First-principles data

Task: estimate the r2SCAN+U+rVV10 result for CsKCuBr4 (P21/m).
Answer: average spin moment per Cu atom including induced moments 1 μB

Task: estimate the HSE06 hybrid DFT result for GaSrBa (F$\bar{4}$3m, No. 216).
Answer: formation energy from the elements -0.18 eV/atom